According to r²SCAN, Zn3Ta4 (P6/mmm) has a R(450 nm) of 59 %, a R(550 nm) of 58 %, a R(633 nm) of 56 % and a R(650 nm) of 56 %.
According to r²SCAN+rVV10, ML SnS2 contacted by W(110) (remark: the sheet didn't stay whole) has an unrelaxed separation energy per unit area of 7.588 J/m^2, an interfacial separation d_int of 1.777 Å, a contact work function of 4.913 eV and a change in E_vac after adding the 2D layer of 0.960 eV.
At the r²SCAN level, a neutral P vacancy in barium metaphosphate (P21/c) (site 4e at 0.21 0.7 0.58, P-rich) shows a defect formation enthalpy ΔH_f of 10.32 eV.
At the r²SCAN+SOC level, holes in ThGeTe (I4/mmm) (remark: The undoped crystal's own electrons and holes change the coefficient by 10 μV/K or more up to 10²⁰ per cm³ at 300 K, up to 10²¹ at 600 K and up to 10²¹ at 900 K, and the second set's often at heavier doping and lower temperature too. Those values, of which some even have their sign reversed, hang on the overlap, and on giving electrons and holes the same relaxation time. r2SCAN can close a real gap. HSE06 gives these bands no gap) shows a 900 K Seebeck coefficient when doped to 1e+18 carriers per cubic centimeter of -12 μV K⁻¹ and a 900 K Seebeck coefficient when doped to 1e+19 carriers per cubic centimeter of -12 μV K⁻¹.
According to r²SCAN, LiCa2C3H (P4/mbm) has an average LO phonon energy of 49 meV.
At the r²SCAN level, HfSc2P3 (C2/m) shows a resistivity–mean free path product along the worst axis of 21.9 ×10⁻¹⁶ Ω m².
At the r²SCAN level, MnAuNi (I4mm) (remark: not the ground state) shows a ρ of 12.18 g/cm3, a mean NN distance of 2.571 Å, a lattice parameter along the a axis of 3.070 Å, a lattice parameter c of 8.983 Å and a mean distance d_avg of the 12 nearest atoms from the Mn site of 2.748 Å.
According to r²SCAN, NiMnSi (P-62m) has a R(450 nm) of 49 %, a R(550 nm) of 47 %, a R(633 nm) of 48 % and a R(650 nm) of 49 %.
At the DFT-LDA level, Al3P2As (Pmn21) shows a lowest zone-center optical phonon frequency (negative if imaginary) of 78.70 cm^-1.
According to optB86b-vdW, Au7Nb6 (R-3m) has a calculated electronic band gap of 0.00 eV.
According to HSE, AlAuLiCa (Cmc21) (remark: doubtful: it includes the strain energy of another functional's geometry) has a formation energy from the elements of -0.52 eV/atom.
According to GGA-PBEsol, CuBaPTe4 (I-4) has a formation energy from the elements of -0.38 eV/atom.
According to r²SCAN, an O vacancy neighboring the H interstitial in α-quartz germanium dioxide (P3121) (remark: v_O–H_i(+3) may not be converged) has a (+/3+) transition level above the valence band of 1.13 eV.
According to r²SCANh, Ag8AsP7N16 (P-4) has a ρ of 6.41 g/cm3.
At the r²SCAN+rVV10 level, UDy2Cs2S6 (C2/m) shows a net moment of the non-4f electrons of 0.00 μB per formula unit.
According to HSE, AuRb4Cl3 (Cmmm) has a calculated direct band gap of 3.98 eV, a calculated band gap including spin-orbit coupling of 3.91 eV and a calculated lowest direct energy gap with spin–orbit effects of 3.91 eV.